Formula & Space group & Theory & Density of states at the Fermi level [per eV per atom] \\
\hline
Mg3Au & P63cm & DFT-r2SCAN & 0.28 \\
Hf3Ir5B2 & P4/mbm & DFT-r2SCAN & 0.23 \\
La2MnNi3As4 & P-4m2 & DFT-r2SCAN & 0.38 \\
SrCaCuAu & Amm2 & DFT-r2SCAN & 0.59 \\
TaCoAs & Pnma & DFT-r2SCAN & 0.40 \\
ZrAgSi & P-6m2 & DFT-r2SCAN & 0.54 \\
Zr2Pd2Ga3 & C2/m & DFT-r2SCAN & 0.37 \\
Ag6SnSb & Pmm2 & DFT-r2SCAN & 0.22 \\
Ag9InGa2 & P4/mmm & DFT-r2SCAN & 0.31 \\
Sc2Ga2Al & Fdd2 & DFT-r2SCAN & 0.67 \\
Ta3Nb2Ir & Cmmm & DFT-r2SCAN & 0.48 \\
ordered PtGe0.75Si0.25 & Pm & DFT-r2SCAN & 0.23 \\